First-principles data

Crystal & Space group & Method & Result \\
\hline
LiCuFe2Se4 & Fmm2 & r2SCAN meta-GGA & cell volume (32 atoms) 728.6 Å³ \\
BeS & P-3m1 & PET-MAD-S 1.6+D3(BJ) (machine-learned potential) & cell volume 62.40 Å³; number of atoms in the cell 4 \\
monoclinic In$_3$AlAs$_3$Sb & Pm & GGA-PBEsol & cell volume (8 atoms) 226.5 Å³ \\
monoclinic Si$_2$STe$_2$Se & Cm & DFT-LDA & cell volume 349.5 Å³; number of formula units Z 2 \\
TiPd & P4/nmm & PET-OMat-S (machine-learned potential) & cell volume 64.02 Å³; number of formula units Z 2; volume per atom 16.00 Å³ \\
Ta & Im-3m & revPBE & cell volume (2 atoms) 37.04 Å³ \\
orthorhombic Hf$_3$NbCN$_3$ & Amm2 & PET-OMAD-S (machine-learned potential) & cell volume 181.9 Å³; number of formula units Z 2 \\
BaNiS2 & P4/nmm & r2SCAN+rVV10 & cell volume (Z = 2) 175.2 Å³; volume per atom 21.90 Å³ \\
RbSnF3 & R-3 & rev-vdW-DF2 & cell volume (hexagonal axes, 30 atoms) 633.6 Å³ \\
LaCuO3 & Fd-3m & r2SCAN+U & cell volume 1053 Å³; number of atoms in the cell 80 \\
Al3C2F & P-4m2 & PET-OMat-S (machine-learned potential) & cell volume (Z = 1) 65.69 Å³; volume per atom 10.95 Å³ \\
monoclinic LuAgSSe & C2/m & PET-OMat-S+D3(BJ) (machine-learned potential) & cell volume 369.6 Å³; number of formula units Z 4 \\
orthorhombic SrZnOTe & Pnma & r2SCAN meta-GGA & cell volume 379.7 Å³; number of formula units Z 4; volume per atom 23.73 Å³ \\
Ga2AlAs2P & Cm & PET-OMAD-S+D3(BJ) (machine-learned potential) & cell volume (Z = 4) 509.5 Å³ \\
orthorhombic Li$_2$Tl$_2$SnTe$_4$ & Fmm2 & r2SCAN+rVV10 & cell volume 1090 Å³; number of atoms in the cell 36 \\
orthorhombic SnGeSi$_2$O$_8$ & Immm & MS2 & cell volume 221.2 Å³; number of formula units Z 2 \\
fct FePt & - & MACE-MPA-0 (machine-learned potential) & cell volume 28.16 Å³; number of atoms in the cell 2 \\
orthorhombic Ti$_2$TaWCo$_8$Ni$_4$ & Fmm2 & GGA-PBEsol & cell volume (Z = 4) 723.7 Å³ \\
HfVMoC2 & R3m & PET-OMat-S (machine-learned potential) & cell volume (hexagonal axes, 15 atoms) 181.5 Å³; volume per atom 12.10 Å³ \\
rhombohedral Cd$_5$Sn & R32 & GGA-PBE & cell volume (hexagonal axes, 18 atoms) 427.3 Å³ \\
orthorhombic Nb$_3$Al$_4$ & Immm & GGA-PBEsol & cell volume (14 atoms) 228.1 Å³ \\
AsNbO4 & P-1 & MACE-MPA-0+D3(BJ) (machine-learned potential) & cell volume 329.6 Å³; number of formula units Z 4 \\
B1 PbS & - & r2SCAN meta-GGA & cell volume (Z = 4) 213.2 Å³; volume per atom 26.65 Å³ \\
monoclinic B$_5$N$_2$SbPAs & Cm & rev-vdW-DF2 & cell volume 215.5 Å³; number of atoms in the cell 20; volume per atom 10.77 Å³ \\
cubic PdCuGa$_2$ & Fm-3m & vdW-DF2 & cell volume (Z = 4) 266.6 Å³ \\
orthorhombic AlNbO$_4$ & Cmmm & r2SCAN+D3(BJ) & cell volume (Z = 2) 122.9 Å³ \\
monoclinic Ge$_2$SbTe$_4$ & C2/m & PET-OMat-S (machine-learned potential) & cell volume 441.9 Å³; number of atoms in the cell 14 \\
monoclinic In$_3$GaP$_2$Sb$_2$ & C2/m & DFT-LDA & cell volume (16 atoms) 357.3 Å³ \\
ferroelectric orthorhombic ZrO$_2$ & - & SevenNet-0+D3(BJ) (machine-learned potential) & cell volume (12 atoms) 138.8 Å³ \\
hexagonal LiHfNO & P-6m2 & SCAN & cell volume (4 atoms) 47.18 Å³ \\
Sc2Co3Ge4 & Cmce & r2SCAN meta-GGA & cell volume (36 atoms) 520.9 Å³ \\
Al7P3As4 & C2 & SevenNet-l3i5 (machine-learned potential) & cell volume (Z = 2) 621.5 Å³; volume per atom 22.20 Å³ \\